BaTeS3 in Pnma by r2SCAN+rVV10 -> net moment per formula unit 0.00 μB
Cs2S3 (dicesium trisulfide) in Cmc2_1 by r2SCAN+rVV10 -> net moment per formula unit 0.00 μB
ScCu2KB2S6 in P-3 by HSE06 hybrid DFT -> net moment per formula unit 0.00 μB
LaYS3 (lanthanum yttrium sulfide) in R3c by r2SCAN meta-GGA -> net moment per formula unit 0.00 μB
N3H11VCl5 in Pnma by r2SCAN+U+rVV10 -> net moment per formula unit 0.00 μB
BeMgSiS4 in I-4 by r2SCAN+rVV10 -> net moment per formula unit 0.00 μB
Li2SiO3 (lithium metasilicate) in Cmc2_1 by r2SCANh -> net moment per formula unit 0.00 μB
Ni4Si7C in P-43m by r2SCAN meta-GGA -> net moment per formula unit 0.00 μB
2H-CuScO2 in P63/mmc by r2SCAN+rVV10 -> net moment per formula unit 0.00 μB
Sn5La8S in I-4 by r2SCAN meta-GGA -> net moment per formula unit 1.80 μB
CaS (calcium sulfide) in F-43m by r2SCAN meta-GGA -> net moment per formula unit 0.00 μB
Mn3BeSe4 in R3m by DFT-LDA (remark: not the ground state) -> net moment per formula unit 14.66 μB
ZnAg2Sr8 in C2/m by r2SCAN meta-GGA -> net moment per formula unit 0.00 μB
LiTl3V2Cl9 in C2/m by r2SCAN+U -> net moment per formula unit 0.00 μB
Zr6CN2 in P-31m by r2SCAN meta-GGA -> net moment per formula unit 2.08 μB
PdPtFe2 in Pmmm by DFT (PBEsol) (remark: another spin order may be lower) -> net moment per formula unit 6.49 μB